First-principles data

A (0 1 0) slab of La<sub>2</sub>NiO<sub>4</sub> (lanthanum nickel oxide) (No. 64) (O termination above La, from the bulk band edges) was studied in HSE06, where its surface ionization energy equals 3.97 eV.